Cu2AgSn2 (P-3m1, #164)
functional: AM05
cell volume V: 91.75 Å³
number of atoms in the cell: 5

Rb2AgVSe4 (Fddd, #70)
functional: r2SCAN+rVV10
unit cell volume (Z = 8): 1928 Å³
volume per atom: 30.12 Å³

CsNbN2 (Fd-3m)
functional: r2SCAN
volume of the unit cell: 704.3 Å³
number of formula units Z: 8

IrNi3Se8 (P-3m1)
functional: r2SCAN+D3(BJ)
volume of the unit cell (Z = 1): 221.9 Å³
volume per atom: 18.49 Å³

V6CrRu (P4/mmm, #123)
functional: PET-OMat-S (machine-learned potential)
volume of the conventional unit cell (Z = 1): 104.9 Å³

RuAs (P63/mmc, #194)
functional: MACE-MPA-0 (machine-learned potential)
unit cell volume (4 atoms): 64.33 Å³
volume per atom: 16.08 Å³

MgZnZrO4 (Imma, #74)
functional: r2SCAN
unit-cell volume (Z = 4): 328.7 Å³
volume per atom: 11.74 Å³

LuOCl (P4/nmm, #129)
functional: r2SCAN
volume of the conventional unit cell (6 atoms): 97.08 Å³

NaPb5 (Cmmm, #65)
functional: r2SCAN
unit cell volume (12 atoms): 360.2 Å³

CsRbO8BrCl (R3m)
functional: PBEsol
conventional cell volume (hexagonal axes): 683.6 Å³
number of formula units Z: 3

NiPtAl14 (Cmmm)
functional: PET-OMat-S (machine-learned potential)
cell volume: 495.3 Å³
number of formula units Z: 2

zinc-blende AlSb
functional: PET-OMAD-S (machine-learned potential)
cell volume: 233.2 Å³
number of formula units Z: 4